| Formula | Symmetry | Case | Functional | Remark | Result |
|---|---|---|---|---|---|
| monoclinic Ge1 O2 Rb2 Se1 | C2/m, monoclinic | - | r2SCAN + SOC | - | bandgap (r2SCAN, SOC included) 3.04 eV |
| monoclinic Bi1 Gd1 O4 | P2₁/c, monoclinic | - | r2SCAN shifted to the HSE06 gap | - | calculated absorption edge offset above E_g 0.19 eV; direct optical absorption onset E_onset at 10 μm⁻¹ 2.91 eV; α at 589 nm (direct transitions only) 0.00 per μm; ideal solar cell efficiency for a 0.5 μm thick absorber with direct absorption only 14.1 % |
| monoclinic Ag1 Br5 Hg1 K1 | C2/c, monoclinic | - | r2SCAN+rVV10 | - | average volume per atom 32.3 Å^3/atom |
| C26H32CaN2O14P2 | P-1 | - | r2SCAN+rVV10 | - | electron density-of-states effective mass 2.2 mₑ; effective density of states in the conduction band at 300 K 8.3e+19 per cm³; gap to the next-higher conduction band 1.28 eV; hole effective mass 6.9 mₑ; hole density-of-states effective mass 7.9 mₑ; 300 K effective density of valence-band states N_V 5.6e+20 per cm³ |
| orthorhombic Bi1 K3 P2 S8 | P2₁2₁2₁, orthorhombic | - | HSE | - | calculated direct band gap 2.85 eV; calculated fundamental gap including spin–orbit effects 2.38 eV; calculated min. direct gap (incl. SOC) 2.38 eV |
| monoclinic F8 Hg1 Na2 Pd1 | P2/m, monoclinic | - | r²SCAN | - | distance to the convex hull 22 meV/atom; energy of cohesion 3.22 eV per atom; mass density 4.82 g/cc; DFT+SOC formation energy -2.073 eV per atom |
| triclinic F6 Mg1 Mn4 O4 | P1, triclinic | - | r2SCAN+U | - | C45 7.0 GPa; C46 1.2 GPa; C56 10.3 GPa |
| rhombohedral Bi1 Cl6 Na1 | R3̄m, rhombohedral | - | GGA-PBEsol | - | ΔE_f -0.77 eV per atom |
| rhombohedral Cd1 F6 Sn1 | R3̄, rhombohedral | hydrogen interstitial (Hᵢ), in the growth limit that most favours this defect | r2SCAN with HSE06 band edges | further charges may be stable | defect formation energy ΔH_D,q (q = +1, E_F = E_V) -3.41 eV; defect formation energy ΔH_D,q (q = -1, E_F = E_V) 7.80 eV |
| orthorhombic Cs2 Li1 O4 V1 | Cmc2₁, orthorhombic | - | r²SCAN | - | distance to the convex hull 0.0 meV/atom; energy of cohesion 4.82 eV per atom; mass density 4.25 g/cc |
| orthorhombic Ce3 Ni2 Sn7 | Cmmm, orthorhombic | - | r²SCAN | - | ΔE_f -0.61 eV per atom |
| C3H9HgI3S | P21/c | - | r2SCAN+rVV10 | - | EFG tensor eigenvalue V_zz for S -18.1 ×10²¹ V/m²; S-site field-gradient asymmetry parameter 0.00; magnitude of e²qQ/h at the S site 30.4 MHz; highest NQR transition frequency for S 15.2 MHz |